Computed values

compound & space group & system & method & result \\
\hline
In4P2AsSb & P-42m & - & PET-OMAD-S (machine-learned potential) & lowest zone-centre optic mode frequency (negative when imaginary) 48.02 cm^-1; directionally averaged linear coefficient of thermal expansion (CTE) at 300 K 5.455 ppm/K; mode-averaged Grüneisen parameter at T = 300 K 0.644; isobaric heat capacity at 300 K 187.84 J/(mol K); third-law entropy at 298.15 K 299.76 J/(mol K) \\
monoclinic Y6BSe3S2 & C2/m, no. 12 & - & r²SCAN & ΔE_hull 0.0 meV atom⁻¹; E_coh per atom 5.64 eV atom⁻¹; electronic density of states at the Fermi level N(E_F) 0.35 per eV per atom; band value of the electronic specific heat coefficient 10.0 mJ/(mol K²); mass per unit volume 5.22 g/cm^3 \\
monoclinic Ru6ThY2 & C2/c, no. 15 & - & PET-MAD, harmonic, on a structure that the potential relaxed and DFT didn't & MLIP ratio of the top to the bottom of the first phonon gap (1 if gapless) 1; E_ZP (ML potential) 23.9 meV atom⁻¹; vibrational contribution to the entropy at T = 298 K (ML potential) 355.5 J/(mol K) \\
orthorhombic GaZnRhNi & Pmmm, no. 47 & - & r²SCAN & ΔE_hull 30 meV atom⁻¹; E_coh per atom 4.09 eV atom⁻¹; electronic density of states at the Fermi level N(E_F) 0.24 per eV per atom; band value of the electronic specific heat coefficient 2.28 mJ/(mol K²); mass per unit volume 9.72 g/cm^3 \\
tetragonal PdPtFeTa & I-4m2, no. 119 & - & PBEsol+DMFT & electronic specific heat coefficient 45.28 mJ/(mol K²) \\
Eu3NbN4 & Fmm2 & - & r²SCAN & ΔE_hull 0.0 meV atom⁻¹; E_coh per atom 5.35 eV atom⁻¹; electronic density of states at the Fermi level N(E_F) 0.99 per eV per atom; band value of the electronic specific heat coefficient 18.72 mJ/(mol K²); mass per unit volume 8.01 g/cm^3 \\
Cr3RhIr4 & I4/mmm & - & r²SCAN & ΔE_hull 0.0 meV atom⁻¹; E_coh per atom 5.78 eV atom⁻¹; electronic density of states at the Fermi level N(E_F) 0.73 per eV per atom; band value of the electronic specific heat coefficient 13.76 mJ/(mol K²); mass per unit volume 15.61 g/cm^3; DFT+SOC formation energy -0.237 eV atom⁻¹ \\
Lu2AsPO8 & I-4m2 & - & GGA-PBEsol & direction-averaged optical dielectric constant 3.561; directionally averaged linear coefficient of thermal expansion (CTE) at 300 K 4.325 ppm/K; basal-plane linear expansion coefficient α_⊥ at 300 K 3.788 ppm/K; linear thermal expansion coefficient parallel to the c axis at 300 K 5.399 ppm/K; mode-averaged Grüneisen parameter at T = 300 K 0.780; isobaric heat capacity at 300 K 213.0 J/(mol K) \\
monoclinic AlGa2AsTe3 & Cm, no. 8 & - & r²SCAN+rVV10 & phonon entropy S_ph(50 K) 42.7 J/(mol K); phonon entropy S_ph(100 K) 105.7 J/(mol K); phonon entropy S_ph(200 K) 200.2 J/(mol K); phonon entropy S_ph(298 K) 263.9 J/(mol K); phonon entropy S_ph(600 K) 381.5 J/(mol K); phonon entropy S_ph(1000 K) 470.4 J/(mol K) \\
monoclinic Ru2Sr2CP2 & C2/m, no. 12 & on the lattice of Sr2Fe2CP2 & PBEsol+DMFT & electronic specific heat coefficient 9.415 mJ/(mol K²) \\
Sc5GaN6 & P2/m & - & r²SCAN & lowest zone-centre optic mode frequency (negative when imaginary) 98.99 cm^-1; directionally averaged linear coefficient of thermal expansion (CTE) at 300 K 8.979 ppm/K; mode-averaged Grüneisen parameter at T = 300 K 2.023; isobaric heat capacity at 300 K 232.1 J/(mol K); third-law entropy at 298.15 K 200.3 J/(mol K) \\
CaMgIn2 & P4/mmm & - & r²SCAN & ΔE_hull 60 meV atom⁻¹; E_coh per atom 2.53 eV atom⁻¹; electronic density of states at the Fermi level N(E_F) 0.31 per eV per atom; band value of the electronic specific heat coefficient 2.92 mJ/(mol K²); mass per unit volume 4.85 g/cm^3 \\
TiGeO4 & P21/c & - & r²SCAN & phonon entropy S_ph(50 K) 3.6 J/(mol K); phonon entropy S_ph(100 K) 16.8 J/(mol K); phonon entropy S_ph(200 K) 55.2 J/(mol K); phonon entropy S_ph(298 K) 92.4 J/(mol K); phonon entropy S_ph(600 K) 178.8 J/(mol K); phonon entropy S_ph(1000 K) 250.8 J/(mol K) \\
orthorhombic Zn2Au10Sr & Fmmm, no. 69 & - & r²SCAN, harmonic & upper edge divided by lower edge of the lowest-frequency gap in the r2SCAN phonon spectrum (set to 1 without a gap) 1; zero-point energy (r2SCAN) 16.4 meV atom⁻¹; lattice vibrational entropy (r2SCAN, T = 298 K) 654 J/(mol K) \\
monoclinic Ir2CaBa3O9 & C2/c, no. 15 & - & r²SCAN & ΔE_hull 8 meV atom⁻¹; E_coh per atom 5.40 eV atom⁻¹; electronic density of states at the Fermi level N(E_F) 0.22 per eV per atom; band value of the electronic specific heat coefficient 7.8 mJ/(mol K²); mass per unit volume 7.42 g/cm^3; DFT+SOC formation energy -2.205 eV atom⁻¹ \\
tetragonal Mn8Pd & I4/mmm, no. 139 & on the lattice of PdNi8 & PBEsol+DMFT & electronic specific heat coefficient 49.140 mJ/(mol K²) \\
orthorhombic Au6Y2La & Immm, no. 71 & - & r²SCAN & ΔE_hull 84 meV atom⁻¹; E_coh per atom 4.46 eV atom⁻¹; electronic density of states at the Fermi level N(E_F) 0.49 per eV per atom; band value of the electronic specific heat coefficient 10.44 mJ/(mol K²); mass per unit volume 12 g/cm^3; DFT+SOC formation energy -0.839 eV atom⁻¹ \\
orthorhombic Au4BaSi & Cmcm, no. 63 & - & r²SCAN & ΔE_hull 95 meV atom⁻¹; E_coh per atom 3.83 eV atom⁻¹; electronic density of states at the Fermi level N(E_F) 0.29 per eV per atom; band value of the electronic specific heat coefficient 4.14 mJ/(mol K²); mass per unit volume 11.65 g/cm^3; DFT+SOC formation energy -0.427 eV atom⁻¹ \\
La6AuIn5 & Immm & - & r²SCAN & ΔE_hull 52 meV atom⁻¹; E_coh per atom 3.90 eV atom⁻¹; electronic density of states at the Fermi level N(E_F) 0.82 per eV per atom; band value of the electronic specific heat coefficient 23.3 mJ/(mol K²); mass per unit volume 7.30 g/cm^3; DFT+SOC formation energy -0.653 eV atom⁻¹ \\
monoclinic Mo6WNb2 & C2/m, no. 12 & - & PBEsol+DMFT & electronic specific heat coefficient 12.141 mJ/(mol K²) \\
tetragonal Fe2GaV & P4/mmm, no. 123 & - & PBEsol+DMFT & electronic specific heat coefficient 2.680 mJ/(mol K²) \\
Y2Bi & P4/nmm & - & r²SCAN+rVV10 & ΔE_hull 1 meV atom⁻¹; E_coh per atom 4.53 eV atom⁻¹; electronic density of states at the Fermi level N(E_F) 0.61 per eV per atom; band value of the electronic specific heat coefficient 4.32 mJ/(mol K²); mass per unit volume 7.29 g/cm^3; DFT+SOC formation energy -0.762 eV atom⁻¹ \\
tetragonal Ir4CaSi2 & P42/mnm, no. 136 & - & r²SCAN & ΔE_hull 91 meV atom⁻¹; E_coh per atom 6.41 eV atom⁻¹; electronic density of states at the Fermi level N(E_F) 0.53 per eV per atom; band value of the electronic specific heat coefficient 8.68 mJ/(mol K²); mass per unit volume 13.07 g/cm^3; DFT+SOC formation energy -0.699 eV atom⁻¹ \\
cubic InV3 & Pm-3n, no. 223 & - & PBEsol+DMFT & electronic specific heat coefficient 35.816 mJ/(mol K²) \\
rhombohedral TaFeMg2O6 & R3, no. 146 & - & r²SCAN+U & phonon entropy S_ph(50 K) 6 J/(mol K); phonon entropy S_ph(100 K) 30 J/(mol K); phonon entropy S_ph(200 K) 99 J/(mol K); phonon entropy S_ph(298 K) 165 J/(mol K); phonon entropy S_ph(600 K) 313 J/(mol K); phonon entropy S_ph(1000 K) 435 J/(mol K) \\
tetragonal Fe2CrV5 & I4/mmm, no. 139 & - & r²SCAN & ΔE_hull 0.0 meV atom⁻¹; E_coh per atom 4.60 eV atom⁻¹; electronic density of states at the Fermi level N(E_F) 0.51 per eV per atom; band value of the electronic specific heat coefficient 9.52 mJ/(mol K²); mass per unit volume 6.83 g/cm^3 \\
tetragonal Pt2VNb5 & P-4m2, no. 115 & - & r²SCAN & ΔE_hull 15 meV atom⁻¹; E_coh per atom 6.47 eV atom⁻¹; electronic density of states at the Fermi level N(E_F) 1.03 per eV per atom; band value of the electronic specific heat coefficient 19.44 mJ/(mol K²); mass per unit volume 11.18 g/cm^3; DFT+SOC formation energy -0.457 eV atom⁻¹ \\
tetragonal Ru2CuO6 & P42/mnm, no. 136 & - & r²SCAN & constant-volume heat capacity at 50 K 15.3 J/(mol K); constant-volume heat capacity at 100 K 59.4 J/(mol K); constant-volume heat capacity at 200 K 130.5 J/(mol K); constant-volume heat capacity at 298 K 169.2 J/(mol K); constant-volume heat capacity at 600 K 207.9 J/(mol K); constant-volume heat capacity at 1000 K 217.8 J/(mol K) \\
monoclinic Bi4AuFe & P2/m, no. 10 & on the lattice of FeAuSb4 & PBEsol+DMFT & electronic specific heat coefficient 8.790 mJ/(mol K²) \\
tetragonal Pd4Mo & I4/m, no. 87 & - & PBEsol+DMFT & electronic specific heat coefficient 12.070 mJ/(mol K²) \\
Ti2WO6 & P-31m & - & harmonic phonons (r²SCAN+U, with PBEsol+U's Born charges) & vibrational entropy at 298 K (r2SCAN+U) 153.0 J/(mol K); phonon heat capacity at 298 K in the harmonic approximation (r2SCAN+U) 168.3 J/(mol K); lowest phonon frequency at cell-doubling wave vectors (r2SCAN+U, negative if imaginary) 72 cm^-1; ratio of upper to lower edge of the lowest phonon band gap (r2SCAN+U, 1 if no gap) 1; highest zone-centre mode frequency from r²SCAN+U, neglecting LO–TO splitting 721 cm^-1; lowest phonon frequency ω_min in r2SCAN+U (negative if imaginary, otherwise set to 0) 0 cm^-1 \\
orthorhombic Ag3Sc2Ge3 & Amm2, no. 38 & - & PET-MAD, harmonic, at constant volume, on a structure that the potential relaxed and DFT didn't & lattice specific heat C_v at 298 K (harmonic phonons, ML potential) 191.2 J/(mol K) \\